MACE-MPA-0 (machine-learned potential) run on Ta2SiP3 in P-4m2 finished: GH = 81.87 GPa, isotropic Young's modulus in the Voigt–Reuss–Hill (VRH) scheme = 209.8 GPa, elastic constant C11 = 238.5 GPa, elastic constant C12 = 114.0 GPa, elastic constant C13 = 111.0 GPa, elastic constant C33 = 296.8 GPa
Stillinger-Weber (force field) run on CdHg3S3Se in R3m finished: GH = 26.10 GPa, isotropic Young's modulus in the Voigt–Reuss–Hill (VRH) scheme = 68.67 GPa, elastic constant C11 = 100.2 GPa, elastic constant C12 = 44.37 GPa, elastic constant C13 = 41.44 GPa, elastic constant C33 = 104.0 GPa
SevenNet-0 (machine-learned potential) run on bismuth indium selenide (BiInSe2) in R-3m finished: GH = 11.66 GPa, isotropic Young's modulus in the Voigt–Reuss–Hill (VRH) scheme = 30.59 GPa, elastic constant C11 = 51.06 GPa, elastic constant C12 = 20.10 GPa, elastic constant C13 = 20.20 GPa, elastic constant C33 = 30.09 GPa
PET-OMAD-S (machine-learned potential) run on intermetallic Hf5NbAu2 in P-4m2 finished: GH = 66.11 GPa, isotropic Young's modulus in the Voigt–Reuss–Hill (VRH) scheme = 170.7 GPa, highest Γ-point phonon frequency of the simulation cell = 224.0 cm-1, enthalpy of mixing ΔH_mix from the Pm-3n end members Nb3Au and Hf3Au = -6.652 meV per atom, polycrystalline Poisson's ratio ν (Hill average) = 0.291, longitudinal wave velocity of the polycrystalline aggregate = 3.893 km/s
PET-OMat-S (machine-learned potential) run on intermetallic RuCo6 in R-3m finished: GH = 102.5 GPa, isotropic Young's modulus in the Voigt–Reuss–Hill (VRH) scheme = 259.9 GPa, elastic constant C11 = 365.5 GPa, elastic constant C12 = 129.1 GPa, elastic constant C13 = 81.69 GPa, elastic constant C33 = 362.6 GPa
optB88-vdW run on LuCuO2 in P63/mmc finished: GH = 32.06 GPa, isotropic Young's modulus in the Voigt–Reuss–Hill (VRH) scheme = 88.41 GPa, elastic constant C11 = 183.6 GPa, elastic constant C12 = 61.36 GPa, elastic constant C13 = 87.91 GPa
PET-MAD-S 1.6 (machine-learned potential) run on titanium niobium tungsten nitride (Ti2NbWN2) in P4mm finished: GH = 82.02 GPa, isotropic Young's modulus in the Voigt–Reuss–Hill (VRH) scheme = 216.1 GPa, elastic constant C11 = 323.0 GPa, elastic constant C12 = 195.4 GPa, elastic constant C13 = 156.7 GPa, elastic constant C33 = 199.1 GPa
DFT (PBEsol) run on Rb4AuI2Cl in P2/m finished: GH = 5.85 GPa, isotropic Young's modulus in the Voigt–Reuss–Hill (VRH) scheme = 15.09 GPa, polycrystalline Poisson's ratio ν (Hill average) = 0.290, longitudinal wave velocity of the polycrystalline aggregate = 2.221 km/s, S-wave velocity of the polycrystalline material = 1.208 km/s, θD from elastic constants = 114.6 K
SevenNet-0 (machine-learned potential) run on Nb3Ru4Al in Cmmm (remark: doubtful: it relaxed to a cell whose proportions differ from the given one's by over 8%) finished: GH = 34.16 GPa, isotropic Young's modulus in the Voigt–Reuss–Hill (VRH) scheme = 97.54 GPa, polycrystalline Poisson's ratio ν (Hill average) = 0.427, longitudinal wave velocity of the polycrystalline aggregate = 5.307 km/s, S-wave velocity of the polycrystalline material = 1.888 km/s, θD from elastic constants = 256.9 K
PET-OMAD-S (machine-learned potential) run on intermetallic TiCuZnIn in Pmmm finished: GH = 47.82 GPa, isotropic Young's modulus in the Voigt–Reuss–Hill (VRH) scheme = 125.3 GPa, polycrystalline Poisson's ratio ν (Hill average) = 0.310, longitudinal wave velocity of the polycrystalline aggregate = 4.730 km/s, S-wave velocity of the polycrystalline material = 2.483 km/s, θD from elastic constants = 330.8 K
PET-OMat-S+D3(BJ) (machine-learned potential) run on Bi2Sb4SeTe8 in P3m1 finished: GH = 17.65 GPa, isotropic Young's modulus in the Voigt–Reuss–Hill (VRH) scheme = 45.02 GPa, elastic constant C11 = 60.17 GPa, elastic constant C12 = 17.31 GPa, elastic constant C13 = 26.08 GPa, elastic constant C33 = 42.31 GPa
MACE-MPA-0 (machine-learned potential) run on ScC3O6H3 in R3m finished: GH = 36.20 GPa, isotropic Young's modulus in the Voigt–Reuss–Hill (VRH) scheme = 91.13 GPa, elastic constant C11 = 140.8 GPa, elastic constant C12 = 70.83 GPa, elastic constant C13 = 28.75 GPa, elastic constant C33 = 75.27 GPa